[GGA-PBEsol] Y2PdMn3Sn4 (P-4m2, No. 115) (remark: without LO-TO splitting): highest zone-center phonon = 266 cm-1
[r²SCAN] Sr2Cu(SeO3)2Cl2 (P2_1/c, No. 14): bulk over shear modulus = 2.04, longitudinal sound speed = 4.53 km/s, transverse sound speed = 2.47 km/s, mean sound speed = 2.75 km/s, Debye temperature = 323 K, minimum lattice thermal conductivity = 0.82 W/(m K)
[r²SCAN] zinc selenate (F-43m, No. 216): density = 2.55 g/cm³, energy above competing phases = 137 meV/atom, cohesive energy = 3.46 eV/atom
[r2SCAN+rVV10] Rb2MnSiS4 (Fddd): bulk over shear modulus = 1.88, longitudinal sound speed = 3.40 km/s, transverse sound speed = 1.90 km/s, mean sound speed = 2.11 km/s, Debye temperature = 208 K, minimum lattice thermal conductivity = 0.44 W/(m K)
[r²SCAN] IGZO (R3m, No. 160), +1% uniaxial strain parallel to [0001]: lowest optical phonon at the zone centre (negative if imaginary) = 89.63 cm⁻¹, mean lattice thermal conductivity at 300 K = 22.30 W/(m K), lattice thermal conductivity across the c axis at 300 K = 24.93 W/(m K), lattice thermal conductivity along the c axis at 300 K = 17.03 W/(m K), mean lattice thermal conductivity at 300 K with a single isotope of each element = 22.77 W/(m K)
[r²SCAN] Sc3Se4 (C2/m, No. 12): absorption of a small sphere in water (400 to 700 nm) = 5.2 μm²/μm³, absorption of a small sphere in water (700 to 1350 nm) = 13 μm²/μm³
[r²SCAN] LaYCu2O4 (P-3m1): electron effective mass = 0.87 m_e
[r2SCAN+U] MoP2O7 (Pa-3) (remark: the magnetic order is undecided): largest atomic moment = 1.14 μB
[r²SCAN] Sc3Zr (P63/mmc): states at the Fermi level = 1.17 per eV per atom
[r²SCAN] BaRuIrP2 (I-4m2): field gradient Vzz (P) = -2.76 ×10²¹ V/m², field gradient's asymmetry (P) = 0.85
[r²SCAN] cubic boron nitride, H_i: transition level above valence band (+1/0) = 3.25 eV, transition level above valence band (0/-1) = 3.43 eV
[r²SCAN] Cs2PuO4 (I4/mmm, No. 139): electron density of states mass = 11 m_e, effective density of conduction states at 300 K = 8.8e+20 per cm³, distance to the next conduction band of its spin = 0.00 eV, hole mass = 15 m_e, hole density of states mass = 14 m_e, effective density of valence states at 300 K = 1.4e+21 per cm³
[r2SCAN shifted to the HSE06 gap] CuZn4(TeO3)4Cl2 (P-1, No. 2): refractive index at long wavelengths = 1.87, electronic permittivity = 3.49, refractive index at 589 nm = 1.90, birefringence at long wavelengths = 0.097, birefringence at 589 nm = 0.107, Abbe number = 35
[HSE06, as a correction to r2SCAN+rVV10] BiSe2 (C2/m), (001) surface (remark: from the mean of two unlike faces): surface ionisation energy by HSE06 at the most stable face = 4.94 eV, surface electron affinity by HSE06 = 3.82 eV
[r²SCAN] cobalt digermanide (Cmce, No. 64): magnetic moment = 0.0 μB/atom
[r2SCAN+rVV10 with HSE06 band edges] tetragonal Zr3GeO8(101)/trigonal Si3N4(10-10) heterointerface: valence offset (film less substrate) = -1.77 eV, conduction offset (film less substrate) = -2.19 eV
[r²SCAN] TaMnRuPt (Pmmm, No. 47): elastic constant (C11) = 366 GPa, elastic constant (C12) = 228 GPa, elastic constant (C13) = 185 GPa, elastic constant (C22) = 306 GPa, elastic constant (C23) = 148 GPa, elastic constant (C33) = 305 GPa
[PET-OMat-S (machine-learned potential)] BeOsSi (I4mm, No. 107): lowest optical phonon at the zone centre (negative if imaginary) = 276.2 cm⁻¹, mean lattice thermal conductivity at 300 K = 22.57 W/(m K), lattice thermal conductivity across the c axis at 300 K = 22.01 W/(m K), lattice thermal conductivity along the c axis at 300 K = 23.69 W/(m K), mean lattice thermal conductivity at 300 K with a single isotope of each element = 23.25 W/(m K)
[r²SCAN] Gd3CuSnS7 (P63): hole mass (in the ab plane) = 1.1 m_e, hole mass (along c) = 3.0 m_e
[r²SCAN] SrNi2GeAs (I4mm, No. 107): colour CIELAB (L*) = 75, colour CIELAB (a*) = -1, colour CIELAB (b*) = 12, colour CIELAB (C*) = 12
[r²SCAN] CaCoRhSi2 (I-4m2, No. 119): nearest neighbours (Co–Si) = 2.32 Å, nearest neighbours (Rh–Si) = 2.32 Å, nearest neighbours (Ca–Si) = 3.09 Å
[r2SCAN+rVV10] C13H10FNO (P21): electrons per atom (filled shells, N 2p) = 3.7, band centre from the valence band top (filled shells, N 2p) = -6.27 eV, electrons per atom (filled shells, F 2p) = 5.3, band centre from the valence band top (filled shells, F 2p) = -6.69 eV
[LDA] CsRb3S2 (P-4m2): hole mass (harmonic mean over directions) = 2.165 m_e
[r2SCAN with HSE06 band edges] Rb2NaAl6F21 (C2, No. 5), H_i, at the defect's most favorable μ limit (remark: By its imaginary polar vibration the perfect crystal would distort at 0 K, and these numbers are for the undistorted form): formation energy with Fermi level in mid gap = 1.28 eV